tetragonal Co$_3$Cu$_2$NiPd$_2$ (space group P$\bar{4}$m2, tetragonal); PBEsol (remark: another spin order may be lower); magnetic moment: 6.27 μB per formula unit
tetragonal Ni$_2$O$_5$P (space group I4$_1$/amd, tetragonal); r2SCAN (remark: other calculations of this phase find no net moment); total spin moment: 3.00 μB per formula unit
cubic BF$_6$K$_3$ (space group Fm$\bar{3}$m, cubic); r2SCAN+rVV10; total magnetic moment per formula unit: 0.00 μB
tetragonal AuCsO (space group I4/mmm, tetragonal); PBE; net moment per formula unit: 0.00 μB
rhombohedral Ga$_2$Ti$_3$ (space group R$\bar{3}$m, rhombohedral); WC (remark: another spin order may be lower); net magnetic moment: 1.02 μB/formula unit
orthorhombic Mn$_2$Pd$_5$Sn (space group Pbam, orthorhombic); r2SCAN; magnetic moment: 0.00 μB/formula unit
orthorhombic La$_2$PtSi$_3$ (space group Imm2, orthorhombic); r2SCAN; total magnetic moment: 0.00 μB/formula unit
tetragonal IrPt$_2$Zr (space group P4/mmm, tetragonal); r2SCAN; net magnetic moment: 0.00 μB/formula unit
monoclinic CrS$_{24}$Ti$_7$ (space group Cm, monoclinic); r2SCAN+rVV10 (remark: the magnetic order is undecided); total spin moment: 2.00 μB per formula unit
Mn3WSe6 (space group R3); r2SCAN; net moment: 5.0 μB per formula unit
rhombohedral LaTe$_2$Tl (space group R3m, rhombohedral); r2SCAN; total spin moment per formula unit: 0.00 μB
CaHfS3 (space group Pnma); r2SCAN+rVV10; net magnetic moment: 0.00 μB/formula unit
tetragonal C$_4$Ti$_3$W (space group I4/mmm, tetragonal); r2SCAN; net magnetic moment per formula unit: 0.00 μB
hexagonal As$_7$C$_8$OsTi$_{16}$ (space group P$\bar{6}$m2, hexagonal); r2SCAN; net moment: 0.00 μB per formula unit
Ba2CaBi2 (space group Cmc21); r2SCAN+rVV10; total magnetic moment: 0.00 μB/formula unit
Ta3NbMn8 (space group P3m1); r2SCAN; net magnetic moment: 0.00 μB/formula unit
rhombohedral CuO$_3$Ru (space group R3c, rhombohedral); r2SCAN; net magnetic moment: 3.0 μB/formula unit
orthorhombic BrF$_2$IO$_2$Sn$_4$ (space group Pmna, orthorhombic); r2SCAN; total spin moment: 0.00 μB/formula unit
Ba23AgW7TcO48 (space group R3); r2SCANh; net moment: 0.00 μB per formula unit
tetragonal Co$_2$GeTi (space group I4/mmm, tetragonal); r2SCAN+rVV10 (remark: another spin order may be lower); total spin moment: 2.0 μB/formula unit
tetragonal CaNi$_4$Ta$_2$ (space group P4/mmm, tetragonal); r2SCAN (remark: the magnetic order is undecided); net magnetic moment per formula unit: 0.09 μB
trigonal Ge$_5$Sc$_2$Te$_9$ (space group P31m, trigonal); r2SCAN+rVV10; magnetic moment: 0.00 μB per formula unit
Zr4V5Mo3 (space group P-6m2); PBEsol; total magnetic moment: 0.00 μB/formula unit
Ba2Fe3PdAs4 (space group Ibam); r2SCAN; total magnetic moment: 0.00 μB per formula unit